Computed values

- Co3CdN (Pm-3m): r2SCAN main component Vzz of the EFG tensor at Co 1.17 ×10²¹ V/m², asymmetry parameter of the electric field gradient at Co 0.00, absolute value of the nuclear quadrupole coupling constant of cobalt 11.9 MHz, highest NQR transition frequency for Co 2.55 MHz, main component Vzz of the EFG tensor at Cd 0.00 ×10²¹ V/m², main component Vzz of the EFG tensor at N 0.00 ×10²¹ V/m²
- NbMoRhPt (Pmmm): r2SCAN main component Vzz of the EFG tensor at Rh -1.20 ×10²¹ V/m²
- CeZr2GeO8 (I-42m): r2SCAN main component Vzz of the EFG tensor at Ce -11.8 ×10²¹ V/m², asymmetry parameter of the electric field gradient at Ce 0.00, main component Vzz of the EFG tensor at Zr 12.5 ×10²¹ V/m², asymmetry parameter of the electric field gradient at Zr 0.00, absolute value of the nuclear quadrupole coupling constant of zirconium 53.4 MHz, highest NQR transition frequency for Zr 16.0 MHz
- ScRu4Ga3 (Pmmm): r2SCAN main component Vzz of the EFG tensor at Sc 0.69 ×10²¹ V/m², asymmetry parameter of the electric field gradient at Sc 0.26, absolute value of the nuclear quadrupole coupling constant of scandium 3.69 MHz, highest NQR transition frequency for Sc 0.786 MHz
- Ni2SnBi (Pmmn): r2SCAN main component Vzz of the EFG tensor at Ni -2.34 ×10²¹ V/m², asymmetry parameter of the electric field gradient at Ni 0.02, absolute value of the nuclear quadrupole coupling constant of nickel 9.15 MHz, highest NQR transition frequency for Ni 4.58 MHz, main component Vzz of the EFG tensor at Sn 10.7 ×10²¹ V/m², asymmetry parameter of the electric field gradient at Sn 0.02
- Cs4SrGe3Se9 (R3): r²SCAN+rVV10 main component Vzz of the EFG tensor at Sr -0.39 ×10²¹ V/m², asymmetry parameter of the electric field gradient at Sr 0.00, absolute value of the nuclear quadrupole coupling constant of strontium 2.87 MHz, highest NQR transition frequency for Sr 0.479 MHz, main component Vzz of the EFG tensor at Ge -5.69 ×10²¹ V/m², asymmetry parameter of the electric field gradient at Ge 0.96
- Sr2Cu2FeAlO7 (Ima2): r²SCAN+U main component Vzz of the EFG tensor at Sr -7.55 ×10²¹ V/m², asymmetry parameter of the electric field gradient at Sr 0.72, absolute value of the nuclear quadrupole coupling constant of strontium 55.7 MHz, highest NQR transition frequency for Sr 8.88 MHz, main component Vzz of the EFG tensor at Cu -9.26 ×10²¹ V/m², asymmetry parameter of the electric field gradient at Cu 0.05
- Ba2CaMgAl2F14 (C2/c): r2SCAN main component Vzz of the EFG tensor at Ba 4.72 ×10²¹ V/m², asymmetry parameter of the electric field gradient at Ba 0.57, absolute value of the nuclear quadrupole coupling constant of barium 26.9 MHz, highest NQR transition frequency for Ba 14.2 MHz, main component Vzz of the EFG tensor at Ca -3.87 ×10²¹ V/m², asymmetry parameter of the electric field gradient at Ca 0.49
- Ba2MnSe3 (Pnma): r²SCAN+rVV10 main component Vzz of the EFG tensor at Mn -1.26 ×10²¹ V/m², asymmetry parameter of the electric field gradient at Mn 0.75, absolute value of the nuclear quadrupole coupling constant of manganese 10.0 MHz, highest NQR transition frequency for Mn 2.77 MHz
- Sr2Pt3Zn6 (P-62m): r2SCAN main component Vzz of the EFG tensor at Sr -1.68 ×10²¹ V/m², asymmetry parameter of the electric field gradient at Sr 0.00, absolute value of the nuclear quadrupole coupling constant of strontium 12.4 MHz, highest NQR transition frequency for Sr 2.06 MHz
- CaAuP (P6_3/mmc): r2SCAN main component Vzz of the EFG tensor at Ca -0.04 ×10²¹ V/m², main component Vzz of the EFG tensor at P -5.92 ×10²¹ V/m², asymmetry parameter of the electric field gradient at P 0.00
- Pt2AuIn2 (P4/mbm): r2SCAN main component Vzz of the EFG tensor at In 12.0 ×10²¹ V/m², asymmetry parameter of the electric field gradient at In 0.60, absolute value of the nuclear quadrupole coupling constant of indium 224 MHz, highest NQR transition frequency for In 36.2 MHz
- In2Cr3F8 (P-1): r²SCAN+U+rVV10 main component Vzz of the EFG tensor at In -10.0 ×10²¹ V/m², asymmetry parameter of the electric field gradient at In 0.17, absolute value of the nuclear quadrupole coupling constant of indium 187 MHz, highest NQR transition frequency for In 31.1 MHz
- MgRh2O4 (Pnma): r2SCAN main component Vzz of the EFG tensor at Mg 1.42 ×10²¹ V/m², asymmetry parameter of the electric field gradient at Mg 0.74, absolute value of the nuclear quadrupole coupling constant of magnesium 6.85 MHz, highest NQR transition frequency for Mg 1.89 MHz
- Ta3Si (Pnma): r2SCAN main component Vzz of the EFG tensor at Si 1.09 ×10²¹ V/m², asymmetry parameter of the electric field gradient at Si 0.52
- ordered Rb0.5K0.5NH2 (Pm): r²SCAN+rVV10 main component Vzz of the EFG tensor at Rb -0.97 ×10²¹ V/m², asymmetry parameter of the electric field gradient at Rb 0.72, absolute value of the nuclear quadrupole coupling constant of rubidium 3.14 MHz, highest NQR transition frequency for Rb 1.70 MHz, main component Vzz of the EFG tensor at K -0.21 ×10²¹ V/m², asymmetry parameter of the electric field gradient at K 0.32
- KTl2InF6 (I4/m): r2SCAN main component Vzz of the EFG tensor at In 0.188 ×10²¹ V/m², asymmetry parameter of the electric field gradient at In 0.00, absolute value of the nuclear quadrupole coupling constant of indium 3.50 MHz, highest NQR transition frequency for In 0.584 MHz
- Cd4GeS6 (Cc): r2SCAN main component Vzz of the EFG tensor at Ge 1.98 ×10²¹ V/m², asymmetry parameter of the electric field gradient at Ge 0.74, absolute value of the nuclear quadrupole coupling constant of germanium 9.39 MHz, highest NQR transition frequency for Ge 1.49 MHz
- Y3Au2Zn (P4/mmm): r2SCAN main component Vzz of the EFG tensor at Zn 1.48 ×10²¹ V/m², asymmetry parameter of the electric field gradient at Zn 0.00, absolute value of the nuclear quadrupole coupling constant of zinc 4.37 MHz, highest NQR transition frequency for Zn 1.31 MHz
- Y2PdTe (R3m): r²SCAN+rVV10 main component Vzz of the EFG tensor at Pd 3.78 ×10²¹ V/m², asymmetry parameter of the electric field gradient at Pd 0.00, absolute value of the nuclear quadrupole coupling constant of palladium 60.4 MHz, highest NQR transition frequency for Pd 18.1 MHz, main component Vzz of the EFG tensor at Te 8.94 ×10²¹ V/m², asymmetry parameter of the electric field gradient at Te 0.00
- LiAtO3 (P6_3): r2SCAN main component Vzz of the EFG tensor at Li 0.052 ×10²¹ V/m², asymmetry parameter of the electric field gradient at Li 0.00, absolute value of the nuclear quadrupole coupling constant of lithium 0.050 MHz, highest NQR transition frequency for Li 0.025 MHz, main component Vzz of the EFG tensor at At -66.7 ×10²¹ V/m², asymmetry parameter of the electric field gradient at At 0.00
- Rb2TeBr2Cl4 (I4/m): r²SCAN+rVV10 main component Vzz of the EFG tensor at Br 34.6 ×10²¹ V/m², asymmetry parameter of the electric field gradient at Br 0.00, absolute value of the nuclear quadrupole coupling constant of bromine 258 MHz, highest NQR transition frequency for Br 129 MHz, main component Vzz of the EFG tensor at Cl 15.9 ×10²¹ V/m², asymmetry parameter of the electric field gradient at Cl 0.02
- SrIn2Bi (P4/mmm): r²SCAN+rVV10 main component Vzz of the EFG tensor at Sr 1.94 ×10²¹ V/m², asymmetry parameter of the electric field gradient at Sr 0.00, absolute value of the nuclear quadrupole coupling constant of strontium 14.3 MHz, highest NQR transition frequency for Sr 2.38 MHz, main component Vzz of the EFG tensor at In -7.05 ×10²¹ V/m², asymmetry parameter of the electric field gradient at In 0.59
- Zr6PtO (P-1): r2SCAN main component Vzz of the EFG tensor at O -1.49 ×10²¹ V/m², asymmetry parameter of the electric field gradient at O 0.99, absolute value of the nuclear quadrupole coupling constant of oxygen 0.922 MHz, highest NQR transition frequency for O 0.244 MHz
- KNaCaMg5Si8O22F2 (C2): r2SCAN main component Vzz of the EFG tensor at F -2.01 ×10²¹ V/m², asymmetry parameter of the electric field gradient at F 0.06
- Gd4IrIn (F-43m): r2SCAN main component Vzz of the EFG tensor at In 9.74 ×10²¹ V/m², asymmetry parameter of the electric field gradient at In 0.00, absolute value of the nuclear quadrupole coupling constant of indium 182 MHz, highest NQR transition frequency for In 30.3 MHz
- RaAsF (Cmcm): r²SCAN+rVV10 main component Vzz of the EFG tensor at Ra -2.33 ×10²¹ V/m², asymmetry parameter of the electric field gradient at Ra 0.58, main component Vzz of the EFG tensor at As 25.4 ×10²¹ V/m², asymmetry parameter of the electric field gradient at As 0.36, absolute value of the nuclear quadrupole coupling constant of arsenic 191 MHz, highest NQR transition frequency for As 97.4 MHz
- Ti2NbZn2 (P-1): r2SCAN main component Vzz of the EFG tensor at Nb -2.46 ×10²¹ V/m², asymmetry parameter of the electric field gradient at Nb 0.23, absolute value of the nuclear quadrupole coupling constant of niobium 19.1 MHz, highest NQR transition frequency for Nb 3.16 MHz
- Ca2Pt4Al3 (Cmce): r2SCAN main component Vzz of the EFG tensor at Ca 0.92 ×10²¹ V/m², asymmetry parameter of the electric field gradient at Ca 0.44, absolute value of the nuclear quadrupole coupling constant of calcium 0.903 MHz, highest NQR transition frequency for Ca 0.190 MHz
- BaRuV2O8 (P-3): r2SCAN main component Vzz of the EFG tensor at Ba -8.50 ×10²¹ V/m², asymmetry parameter of the electric field gradient at Ba 0.21, absolute value of the nuclear quadrupole coupling constant of barium 48.5 MHz, highest NQR transition frequency for Ba 24.4 MHz, main component Vzz of the EFG tensor at Ru 15.2 ×10²¹ V/m², asymmetry parameter of the electric field gradient at Ru 0.16
- Ni2(SeO3)F2 (Pnma): r²SCAN+U main component Vzz of the EFG tensor at F -7.83 ×10²¹ V/m², asymmetry parameter of the electric field gradient at F 0.31
- potassium scandium tungstate (C2/c): r2SCAN main component Vzz of the EFG tensor at K -0.24 ×10²¹ V/m², asymmetry parameter of the electric field gradient at K 0.96, absolute value of the nuclear quadrupole coupling constant of potassium 0.345 MHz, highest NQR transition frequency for K 0.198 MHz, main component Vzz of the EFG tensor at Sc 3.95 ×10²¹ V/m², asymmetry parameter of the electric field gradient at Sc 0.44